Calculated properties

With r2SCAN, we obtain for barium iron molybdenum oxide in P6_3mc, hexagonal a density of 6.34 g/cm³ and a cohesive energy of 5.68 eV/atom. With r2SCAN+rVV10, we obtain for dipotassium disulfide in P-62m, hexagonal a density of 1.98 g/cm³, an energy above competing phases of -30 meV/atom and a cohesive energy of 3.12 eV/atom. As measured, it has a density of 1.973 g/cm³. Calculations on K2ZnTiSe4 in I-4 with r2SCAN+rVV10 yield a density of 3.61 g/cm³, an energy above competing phases of 72 meV/atom and a cohesive energy of 3.63 eV/atom. Calculations on TlCu2S2 in I4/mmm, tetragonal with r2SCAN yield a density of 6.83 g/cm³, an energy above competing phases of -22 meV/atom, a cohesive energy of 3.51 eV/atom and a states at Fermi level of 0.51 per eV per atom.